* ZrSmF7 (P2_1): DFT-r2SCAN (remark: signs depend on the cell's orientation) piezoelectric stress coefficient (e14) -0.04 C/m², piezoelectric stress coefficient (e16) 0.23 C/m², piezoelectric stress coefficient (e21) 0.12 C/m², piezoelectric stress coefficient (e22) 0.17 C/m², piezoelectric stress coefficient (e23) 0.03 C/m², piezoelectric stress coefficient (e25) -0.05 C/m²
* SnBaTeO6 (P312): DFT-r2SCAN (remark: signs depend on the cell's orientation) piezoelectric stress coefficient (e14) -0.01 C/m², piezoelectric stress coefficient (e22) 0.18 C/m²
* VSnMg2O6 (P1): r2SCAN+U and HSE06 (remark: signs depend on the cell's orientation) piezoelectric stress coefficient (e31) 0.29 C/m², piezoelectric stress coefficient (e32) 0.14 C/m², piezoelectric stress coefficient (e33) 0.61 C/m², piezoelectric stress coefficient (e34) -0.11 C/m², piezoelectric stress coefficient (e35) 0.55 C/m², piezoelectric stress coefficient (e36) -0.40 C/m²
* Sr5OS4 (I4): r2SCAN+rVV10 and r2SCAN (remark: signs depend on the cell's orientation) piezoelectric stress coefficient (e14) -0.01 C/m², piezoelectric stress coefficient (e15) 0.00 C/m², piezoelectric stress coefficient (e31) -0.04 C/m², piezoelectric stress coefficient (e33) 0.56 C/m²
* zinc gallium sulfide (ZnGa2S4) (P-42m): DFT-r2SCAN (remark: signs depend on the cell's orientation) piezoelectric stress coefficient (e14) 0.14 C/m², piezoelectric stress coefficient (e36) 0.12 C/m²
* GaPOS3 (P1): DFT-r2SCAN (remark: signs depend on the cell's orientation) piezoelectric stress coefficient (e11) 0.07 C/m², piezoelectric stress coefficient (e12) 0.09 C/m², piezoelectric stress coefficient (e13) 0.02 C/m², piezoelectric stress coefficient (e14) 0.03 C/m², piezoelectric stress coefficient (e15) -0.02 C/m², piezoelectric stress coefficient (e16) -0.01 C/m²
* SbP3O9 (Cc): DFT-r2SCAN (remark: signs depend on the cell's orientation) piezoelectric stress coefficient (e31) -0.08 C/m², piezoelectric stress coefficient (e32) -0.04 C/m², piezoelectric stress coefficient (e33) -0.46 C/m², piezoelectric stress coefficient (e35) 0.11 C/m²
* Cu8GeS6 (Pmn21): DFT-r2SCAN (remark: signs depend on the cell's orientation) piezoelectric stress coefficient (e15) 0.25 C/m², piezoelectric stress coefficient (e24) -0.19 C/m², piezoelectric stress coefficient (e31) 0.21 C/m², piezoelectric stress coefficient (e32) -0.52 C/m², piezoelectric stress coefficient (e33) -1.42 C/m²
* tetragonal spinel lithium zinc niobate (P4_322): DFT-r2SCAN (remark: signs depend on the cell's orientation) piezoelectric stress coefficient (e14) -0.12 C/m²
* CrGaCoO4 (P4_122): r2SCAN+U and HSE06 (remark: signs depend on the cell's orientation) piezoelectric stress coefficient (e14) 0.00 C/m²
* CaY3Ti4O12 (P1): r2SCAN+U and HSE06 (remark: signs depend on the cell's orientation) piezoelectric stress coefficient (e11) -0.17 C/m², piezoelectric stress coefficient (e12) -0.07 C/m², piezoelectric stress coefficient (e13) -0.22 C/m², piezoelectric stress coefficient (e14) 0.00 C/m², piezoelectric stress coefficient (e15) 0.01 C/m², piezoelectric stress coefficient (e16) 0.06 C/m²
* AgInTe2 (Pna21): r2SCAN+rVV10 and r2SCAN (remark: signs depend on the cell's orientation) piezoelectric stress coefficient (e15) 0.06 C/m², piezoelectric stress coefficient (e24) 0.06 C/m², piezoelectric stress coefficient (e31) 0.10 C/m², piezoelectric stress coefficient (e32) 0.10 C/m², piezoelectric stress coefficient (e33) -0.11 C/m²
* ZnInAlTeSe3 (P1): r2SCAN+rVV10 and r2SCAN (remark: signs depend on the cell's orientation) piezoelectric stress coefficient (e11) -0.04 C/m², piezoelectric stress coefficient (e12) -0.03 C/m², piezoelectric stress coefficient (e13) -0.01 C/m², piezoelectric stress coefficient (e14) 0.13 C/m², piezoelectric stress coefficient (e15) 0.04 C/m², piezoelectric stress coefficient (e16) -0.01 C/m²
* Ti3MgLa2Ca2O12 (P1): DFT-r2SCAN (remark: signs depend on the cell's orientation) piezoelectric stress coefficient (e21) -0.03 C/m², piezoelectric stress coefficient (e22) -0.47 C/m², piezoelectric stress coefficient (e23) -0.18 C/m², piezoelectric stress coefficient (e24) -0.57 C/m², piezoelectric stress coefficient (e25) 0.97 C/m², piezoelectric stress coefficient (e26) 2.47 C/m²
* Lu5Gd3O12 (P1): r2SCAN and HSE06 (remark: signs depend on the cell's orientation) piezoelectric stress coefficient (e21) 0.00 C/m², piezoelectric stress coefficient (e22) -0.01 C/m², piezoelectric stress coefficient (e23) 0.06 C/m², piezoelectric stress coefficient (e24) 0.01 C/m², piezoelectric stress coefficient (e25) 0.01 C/m², piezoelectric stress coefficient (e26) 0.03 C/m²